According to r²SCAN+rVV10 shifted to the HSE06 gap, Rb2MgPaSe4 [P2/m] has a refractive index extrapolated to infinite wavelength of 2.17, an ε_∞ of 4.71, a refractive index at a wavelength of 589 nm of 2.29, a long-wavelength birefringence of 0.104, an optical anisotropy Δn (589 nm) of 0.169 and a direct absorption edge (α = 1 μm⁻¹) of 2.49 eV.
According to r²SCAN+rVV10 shifted to the HSE06 gap, C10H14Cu2N4O8 [P-1, triclinic] has a refractive index extrapolated to infinite wavelength of 1.71, an ε_∞ of 2.94, a refractive index at a wavelength of 589 nm of 1.75, a long-wavelength birefringence of 0.269, an optical anisotropy Δn (589 nm) of 0.301 and an Abbe number of 32.
At the r²SCAN+rVV10 shifted to the HSE06 gap level, Cs2LaTa6O3Br15 [P-31c] shows a refractive index extrapolated to infinite wavelength of 2.29, an ε_∞ of 5.24, a refractive index at a wavelength of 589 nm of 2.49, a long-wavelength birefringence of 0.011, an optical anisotropy Δn (589 nm) of 0.027 and a direct absorption edge (α = 1 μm⁻¹) of 2.20 eV.
At the r²SCAN shifted to the HSE06 gap level, silver selenite (Ag2SeO3) [P2_1/c, monoclinic] shows a refractive index extrapolated to infinite wavelength of 2.09, an ε_∞ of 4.38, a refractive index at a wavelength of 589 nm of 2.16, a long-wavelength birefringence of 0.082, an optical anisotropy Δn (589 nm) of 0.086 and an Abbe number of 23.